{"formula": "Cu3PS4", "sg": "Pmn21, No. 31", "xc": "PBE+D3", "unit cell volume (16 atoms) [Å³]": 269.4}